- tetragonal Bi$_{2}$La$_{4}$Ni (space group I4/mmm, tetragonal): r2SCAN+rVV10 shear modulus 23.2 GPa, modulus of elasticity in tension 60.3 GPa, Poisson's coefficient ν 0.30, calculated density 7.52 g/cm³, bulk modulus (K) 48.9 GPa, universal anisotropy index (5G_V/G$_{R}$ + K$_{V}$/K$_{R}$ − 6) 0.26
- cubic AlCr$_{6}$P (space group Pm$\bar{3}$, cubic): r²SCAN shear modulus 135 GPa, modulus of elasticity in tension 277 GPa, Poisson's coefficient ν 0.03, calculated density 6.51 g/cm³, bulk modulus (K) 98.0 GPa, universal anisotropy index (5G_V/G$_{R}$ + K$_{V}$/K$_{R}$ − 6) 0.03
- tetragonal GaMnRh$_{6}$ (space group P4/mmm, tetragonal): r²SCAN shear modulus 98.7 GPa, modulus of elasticity in tension 259 GPa, Poisson's coefficient ν 0.31, calculated density 11.2 g/cm³, bulk modulus (K) 232 GPa, universal anisotropy index (5G_V/G$_{R}$ + K$_{V}$/K$_{R}$ − 6) 1.1
- orthorhombic PSbSnZn (space group I2$_{1}$2$_{1}$2$_{1}$, orthorhombic): r2SCAN+rVV10 shear modulus 33 GPa, modulus of elasticity in tension 83 GPa
- tetragonal La$_{4}$Ni$_{3}$O$_{8}$ (space group I4/mmm, tetragonal): r2SCAN+U shear modulus 60 GPa, modulus of elasticity in tension 159 GPa
- monoclinic O$_{4}$SnW (space group P2$_{1}$/c, monoclinic): r²SCAN shear modulus 116 GPa, modulus of elasticity in tension 300 GPa
- layered perovskite F$_{4}$NiRb$_{2}$: r2SCAN+U shear modulus 22.0 GPa, modulus of elasticity in tension 57.4 GPa, Poisson's coefficient ν 0.30, calculated density 4.43 g/cm³, bulk modulus (K) 48.0 GPa, universal anisotropy index (5G_V/G$_{R}$ + K$_{V}$/K$_{R}$ − 6) 1.2
- SnTa2Te4 (space group P21/c): r2SCAN+rVV10 shear modulus 23.3 GPa, modulus of elasticity in tension 58.1 GPa, Poisson's coefficient ν 0.25, calculated density 8.40 g/cm³, bulk modulus (K) 28.3 GPa, universal anisotropy index (5G_V/G$_{R}$ + K$_{V}$/K$_{R}$ − 6) 6.6